{"formula": "Y₂Co₂Ga", "sg": "Immm, no. 71", "xc": "r2SCAN", "unit cell volume [Å³]": 181.2, "number of atoms in the cell": 10}